Computed values

[r2SCAN meta-GGA] Zr2IrP (space group P21/m, monoclinic): E_above_hull = 67 meV/atom, E_coh per atom = 6.67 eV per atom, DOS at E_F = 0.60 per eV per atom, unrenormalized Sommerfeld coefficient γ_0 = 5.68 mJ/(mol K²), volumetric mass density = 9.26 g/cc, ΔE_f with SOC = -1.199 eV per atom
[PBEsol+DMFT] Ti2TaGe (1 1 0) (space group P4/mmm, tetragonal), 4.7 Å film: electronic specific-heat coefficient γ = 22.460 mJ/(mol K²)
[r2SCAN+rVV10] NdTe3 (space group Cmcm) (remark: 4f levels left out): E_above_hull = 0.0 meV/atom, DOS at E_F = 0.20 per eV per atom, unrenormalized Sommerfeld coefficient γ_0 = 1.88 mJ/(mol K²), volumetric mass density = 6.99 g/cc, ΔE_f with SOC = -1.155 eV per atom
[r2SCAN meta-GGA] Sr3B2S6 (space group C2/c, monoclinic): 50 K vibrational entropy = 34 J/(mol K), 100 K vibrational entropy = 108 J/(mol K), 200 K vibrational entropy = 229 J/(mol K), 298 K vibrational entropy = 315 J/(mol K), 600 K vibrational entropy = 487 J/(mol K), 1000 K vibrational entropy = 623 J/(mol K)
[r2SCAN meta-GGA] PrCuGa3 (space group I4mm, tetragonal): E_above_hull = 0.0 meV/atom, DOS at E_F = 0.27 per eV per atom, unrenormalized Sommerfeld coefficient γ_0 = 3.20 mJ/(mol K²), volumetric mass density = 7.39 g/cc
[r2SCAN meta-GGA] Ca4In2O (space group I41/amd): E_above_hull = 24 meV/atom, E_coh per atom = 3.55 eV per atom, DOS at E_F = 0.14 per eV per atom, unrenormalized Sommerfeld coefficient γ_0 = 2.31 mJ/(mol K²), volumetric mass density = 4.03 g/cc
[PBEsol+DMFT] ScNi2Ge2 (1 0 0) (space group I4/mmm, tetragonal), 3.9 Å film: electronic specific-heat coefficient γ = 9.865 mJ/(mol K²)
[r2SCAN meta-GGA] Y12Pd6Bi (space group Im-3, cubic): E_above_hull = 24 meV/atom, E_coh per atom = 4.71 eV per atom, DOS at E_F = 0.53 per eV per atom, unrenormalized Sommerfeld coefficient γ_0 = 23.8 mJ/(mol K²), volumetric mass density = 6.32 g/cc, ΔE_f with SOC = -0.682 eV per atom
[r2SCAN meta-GGA] MgZrZn4 (space group P6/mmm, hexagonal): E_above_hull = 0.0 meV/atom, E_coh per atom = 2.51 eV per atom, DOS at E_F = 0.30 per eV per atom, unrenormalized Sommerfeld coefficient γ_0 = 4.26 mJ/(mol K²), volumetric mass density = 6.22 g/cc
[r2SCAN+rVV10] C31N12Si57 glass (ρ = 2.736 g/cm³) (remark: a learned potential made the glass): vibrational entropy at room temperature = 1.47 k_B per atom, energy of zero-point motion = 93.8 meV/atom
[PBEsol+DMFT] cubic perovskite LaCuO3, at 16 GPa: electronic specific-heat coefficient γ = 3.135 mJ/(mol K²)
[r2SCAN meta-GGA] Hf4VFe5 (space group P4/mmm, tetragonal): E_above_hull = 110 meV/atom, E_coh per atom = 5.43 eV per atom, DOS at E_F = 0.50 per eV per atom, unrenormalized Sommerfeld coefficient γ_0 = 11.7 mJ/(mol K²), volumetric mass density = 11.48 g/cc, ΔE_f with SOC = -0.101 eV per atom
[r2SCAN meta-GGA] NiCu4Zn4 (space group I4/mmm): E_above_hull = 30 meV/atom, E_coh per atom = 3.01 eV per atom, DOS at E_F = 0.34 per eV per atom, unrenormalized Sommerfeld coefficient γ_0 = 7.29 mJ/(mol K²), volumetric mass density = 8.72 g/cc
[r2SCAN meta-GGA] TiIr2Ga2 (space group Pmmn, orthorhombic): E_above_hull = 72 meV/atom, E_coh per atom = 5.61 eV per atom, DOS at E_F = 0.42 per eV per atom, unrenormalized Sommerfeld coefficient γ_0 = 5.00 mJ/(mol K²), volumetric mass density = 11.85 g/cc, ΔE_f with SOC = -0.674 eV per atom
[PBEsol+DMFT] Co4Ni3Pd (space group P2/m): electronic specific-heat coefficient γ = 177.60 mJ/(mol K²)
[r2SCAN+rVV10] amorphous Sn62In38 oxide (remark: a learned potential made the glass): vibrational entropy at room temperature = 2.48 k_B per atom, energy of zero-point motion = 66.0 meV/atom